Ca2MgAsBi (Cmc21); DFT (PBEsol); unit cell volume 559.1 Å³; number of atoms in the cell 20
Ba₃Nb₅O₁₄N (Pc, no. 7); r2SCANh; unit cell volume 648.1 Å³; number of atoms in the cell 46
Mg₃Zn₄S₅Se₂ (R3m, no. 160); PBEsol+D3; unit cell volume (hexagonal axes, Z = 3) 883.9 Å³; volume per atom 21.04 Å³
Sr₂CaB₂Se₆ (C2/m, no. 12); PET-OMat-S (machine-learned potential); unit cell volume 587.4 Å³; number of formula units Z 2